Calculated properties

Crystal, Symmetry, Method, Remark, Result
AgInTe2 (silver indium telluride), I-42d, r2SCANh, -, unit cell volume (Z = 4) 542.8 Å³; volume per atom 33.93 Å³
Rb2TiF4Cl2, C2/m, SevenNet-0 (machine-learned potential), -, unit cell volume (18 atoms) 402.7 Å³
NiPt7Al4, Pm, EAM (force field), doubtful: it relaxed to a cell whose proportions differ from the given one's by over 8%, volume of the conventional unit cell (Z = 1) 176.3 Å³; volume per atom 14.70 Å³
Cu3Sc3SiSe8, P-4, HSE06, -, unit-cell volume (Z = 1) 375.7 Å³; volume per atom 25.05 Å³
CuAs3, I-42d, r2SCAN+rVV10, -, volume of the conventional unit cell 341.8 Å³; number of formula units Z 4
Cd2MnZnS4, Cm, PBEsol, -, unit cell volume (16 atoms) 359.7 Å³
Ni2Cu3, R-3m, MEAM (force field), -, unit cell volume (hexagonal axes) 171.4 Å³; number of atoms in the cell 15; volume per atom 11.43 Å³
WReSe4, P-6m2, LDA, -, cell volume V (Z = 1) 117.0 Å³; volume per atom 19.50 Å³
BaSrCuAsO, P-1, HSE06, -, cell volume V 460.7 Å³; number of atoms in the cell 20
SrTi2SnO6, R3m, r2SCAN, -, "unit cell volume (hexagonal axes, Z = 3) 369.3 Å³"
Cu2S (cuprous sulfide), Pn-3m, PBE, -, cell volume 120.7 Å³; number of atoms in the cell 6
Al2AsSb, P-4m2, PET-OMat-S (machine-learned potential), -, volume of the unit cell 107.1 Å³; number of atoms in the cell 4; volume per atom 26.77 Å³